Computed values

tetragonal barium yttrium niobium oxide Ba2YNbO6 (P4/mmm) by DFT-PBE -> volume of the unit cell 155.9 Å³, number of formula units Z 1
orthorhombic calcium lead sulfide Ca3PbS4 (Cmmm) by r²SCAN+rVV10 -> unit-cell volume 381.1 Å³, number of atoms in the cell 16
trigonal silver indium gallium oxide Ag2InGaO4 (P-3m1) by DFT-r2SCAN -> volume of the conventional unit cell 107.1 Å³, number of atoms in the cell 8, volume per atom 13.39 Å³
monoclinic HfAu4Hg intermetallic (C2/m) by MACE-MPA-0 (machine-learned potential) (remark: doubtful: it relaxed to a cell whose proportions differ from the given one's by over 8%) -> cell volume V (12 atoms) 233.7 Å³